[r2SCAN, under hydrostatic pressure] cubic barium stannate in No. 221: bulk modulus K under hydrostatic loading = 159 GPa